DFT results

VASP (PBEsol with hybrid band edges) gives ZnTe with 36% MgTe, doped with 10^18 cm⁻³ P, grown at 750 °C with anion share 0.6 and 10^−1 bar of hydrogen, annealed at 450 °C a log₁₀ of the hole density in cm⁻³ of 16.99 and a supersaturation Δμ of 0.0878 eV.
HSE (25% exact exchange in Si, 33% in Ge) defect energies with mass action gives Ge, doped with 10^20.3 cm⁻³ Ga, grown at 900 °C with 10^−2 bar of hydrogen, annealed at 675 °C a log₁₀ of the hole density in cm⁻³ of 20.30 and a log10 of the solubility limit in cm⁻³ of 20.72.
VASP (PBEsol) predicts that GaP:Be (N_Be = 10^19.6 cm⁻³, T<sub>growth</sub> = 900 °C, anion share = 0.5) has a log₁₀ of the hole density in cm⁻³ of 19.60, a thermal ionisation energy of the acceptor of 0.0392 eV, a log₁₀ of the concentration of compensating charges in cm⁻³ of 14.62 and a supersaturation Δμ of -0.345 eV.
VASP (PBEsol with hybrid band edges) gives AlSb:Zn (N_Zn = 10^19 cm⁻³, T<sub>growth</sub> = 450 °C, anion share = 0.5) a log₁₀ of the hole density in cm⁻³ of 18.99, a thermal ionisation energy of the acceptor of 0.0335 eV, a log10 of the solubility limit in cm⁻³ of 18.79 and a supersaturation Δμ of 0.0593 eV.
VASP (PBEsol with hybrid band edges) predicts that a solid solution of 50 mol% WS<sub>2</sub> in MoS<sub>2</sub>, Nb-doped at a level of 10^19.5 cm⁻³, grown under hydrogen (10^−3.5 bar, 925 °C, anion share 0.95) and thermally annealed at 425 °C (remark: hydrogen from H2 or its compound with the anion, whichever gives it the lower chemical potential) has a log₁₀ of the hole density in cm⁻³ of 18.29, a log10 of the solubility limit in cm⁻³ of 20.45 and a supersaturation Δμ of -0.584 eV.
Our DFT code (r²SCAN) predicts that WS<sub>2</sub>:Ta (N_Ta = 10^20.55 cm⁻³, T<sub>growth</sub> = 1100 °C, anion share = 0.3) has a log₁₀ of the hole density in cm⁻³ of 20.55 and a supersaturation Δμ of -0.203 eV.
HSE (33% exact exchange) defect energies in mass action predicts that ZnTe:P (N_P = 10^16.75 cm⁻³, T<sub>growth</sub> = 700 °C, anion share = 0.4) has a log₁₀ of the hole density in cm⁻³ of 16.73 and a supersaturation Δμ of -0.750 eV.
VASP (PBEsol with hybrid band edges) predicts that BAs, doped with 10^17.45 cm⁻³ Si, grown at 850 °C with anion share 0 and 10^−1 bar of hydrogen, annealed at 600 °C has a log₁₀ of the hole density in cm⁻³ of 17.36, a thermal ionisation energy of the acceptor of 0.0461 eV, a log₁₀ of the concentration of compensating charges in cm⁻³ of 12.4 and a supersaturation Δμ of -0.591 eV.
VASP (PBEsol with hybrid band edges) predicts that CdTe, doped with 10^17.2 cm⁻³ P, grown at 1000 °C with anion share 0.5 has a log₁₀ of the hole density in cm⁻³ of 17.31, a thermal ionisation energy of the acceptor of 0.0498 eV, a log₁₀ of the concentration of compensating charges in cm⁻³ of 16.16 and a supersaturation Δμ of -0.593 eV.
VASP (PBEsol with hybrid band edges) gives a crystal of ZnTe grown under hydrogen at 10^0 bar, anion share 0.6 and a temperature of 700 °C, with arsenic doping of 10^17.45 per cm³ a log₁₀ of the hole density in cm⁻³ of 17.36, a thermal ionisation energy of the acceptor of 0.0495 eV, a log₁₀ of the concentration of compensating charges in cm⁻³ of 13.39 and a supersaturation Δμ of -0.306 eV.
Our DFT code (r²SCAN) gives GaSb, doped with 10^19.7 cm⁻³ Ge, grown at 550 °C with anion share 0.22 and 10^−2.5 bar of hydrogen, annealed at 375 °C a log₁₀ of the hole density in cm⁻³ of 19.71, a log₁₀ of the concentration of compensating charges in cm⁻³ of 14.14, a log10 of the solubility limit in cm⁻³ of 20.51 and a supersaturation Δμ of -0.419 eV.
Our DFT code (r²SCAN) gives Si:B ([B] = 10^20 cm⁻³) grown at 1200 °C a log₁₀ of the hole density in cm⁻³ of 20.00 and a supersaturation Δμ of -0.0717 eV.
HSE (33% exact exchange) defect energies in mass action gives ZnTe:Cu (N_Cu = 10^20.7 cm⁻³, T<sub>growth</sub> = 1000 °C, anion share = 0.9) a log₁₀ of the hole density in cm⁻³ of 20.17, a log₁₀ of the concentration of compensating charges in cm⁻³ of 19.42, a log10 of the solubility limit in cm⁻³ of 20.91 and a supersaturation Δμ of -0.0341 eV.
Our DFT code (r²SCAN) gives 1000 °C-grown ZnTe + 15% CdTe alloy (anion share 0.2, P dopant at 10^19.35 atoms/cm³) a log₁₀ of the hole density in cm⁻³ of 19.35 and a supersaturation Δμ of -0.569 eV.
VASP (PBEsol with hybrid band edges) gives CuGaS2, doped with 10^16 cm⁻³ Zn, grown at 950 °C with anion share 1 and copper share 1 a log₁₀ of the hole density in cm⁻³ of 18.33, a log₁₀ of the concentration of compensating charges in cm⁻³ of 19.54, a log10 of the solubility limit in cm⁻³ of 21.34 and a supersaturation Δμ of -1.37 eV.
VASP (PBEsol with hybrid band edges) predicts that a sample of CuI with 10^16.4 Li and 10^18.4 Ag dopant atoms per cubic centimeter that was grown at 200 °C (anion share 1, hydrogen pressure 10^−3 bar) before annealing at 200 °C (remark: hydrogen from H2 or its compound with the anion, whichever gives it the lower chemical potential) has a log₁₀ of the hole density in cm⁻³ of 19.03, a log₁₀ of the concentration of compensating charges in cm⁻³ of 16.1, a log10 of the solubility limit in cm⁻³ of 21.17 and a supersaturation Δμ of -0.260 eV.
VASP (PBEsol with hybrid band edges) predicts that 4H-SiC, doped with 10^20.15 cm⁻³ Al, grown at 2200 °C with anion share 1 has a log₁₀ of the hole density in cm⁻³ of 17.78, a log₁₀ of the concentration of compensating charges in cm⁻³ of 17.76 and a supersaturation Δμ of -0.166 eV.
Our DFT code (r²SCAN) gives GaSe, doped with 10^15.3 cm⁻³ N, grown at 600 °C with anion share 0 a log₁₀ of the hole density in cm⁻³ of 14.86, a thermal ionisation energy of the acceptor of 0.236 eV, a log₁₀ of the concentration of compensating charges in cm⁻³ of 14.24, a log10 of the solubility limit in cm⁻³ of 12.97 and a supersaturation Δμ of 0.409 eV.
HSE (25% exact exchange, 33% in cubic BN) defect energies in mass action predicts that synthetic diamond (C) grown at 1700 °C and containing boron impurities at 10^19.9 per cm³ has a log₁₀ of the hole density in cm⁻³ of 18.57, a log10 of the solubility limit in cm⁻³ of 19.82 and a supersaturation Δμ of 0.0568 eV.
VASP (PBEsol with hybrid band edges) gives Ge_(1−x)Si_x (x = 50%) doped with 10^20 cm⁻³ Ga and grown at 700 °C a log₁₀ of the hole density in cm⁻³ of 20.00, a log₁₀ of the concentration of compensating charges in cm⁻³ of 14.79, a log10 of the solubility limit in cm⁻³ of 19.88 and a supersaturation Δμ of 0.0525 eV.
Our DFT code (r²SCAN) gives MoSe<sub>2</sub>:Nb (N_Nb = 10^20.7 cm⁻³, T<sub>growth</sub> = 800 °C, anion share = 0.6) a log₁₀ of the hole density in cm⁻³ of 20.70, a thermal ionisation energy of the acceptor of 0.0840 eV, a log10 of the solubility limit in cm⁻³ of 20.76 and a supersaturation Δμ of -0.0330 eV.
HSE (33% exact exchange) defect energies in mass action predicts that SnS:Na (N_Na = 10^19.85 cm⁻³, T<sub>growth</sub> = 450 °C, anion share = 0.7) has a log₁₀ of the hole density in cm⁻³ of 19.85, a log₁₀ of the concentration of compensating charges in cm⁻³ of 16.84, a log10 of the solubility limit in cm⁻³ of 19.70 and a supersaturation Δμ of 0.0516 eV.
HSE (25% exact exchange, 33% in cubic BN) defect energies in mass action predicts that BP doped to 10^19 cm⁻³ with beryllium, grown at 1100 °C in 10^−1 bar of hydrogen with the anion chemical potential a fraction 0.5 of the way from the anion-poor to the anion-rich limit, and subsequently annealed at 600 °C has a log₁₀ of the hole density in cm⁻³ of 18.73 and a supersaturation Δμ of 0.123 eV.
VASP (PBEsol) gives Ge co-doped with Ga (10^19.92 cm⁻³) and Sn (10^20 cm⁻³) and grown at 900 °C a log₁₀ of the hole density in cm⁻³ of 19.92 and a thermal ionisation energy of the acceptor of 0.00790 eV.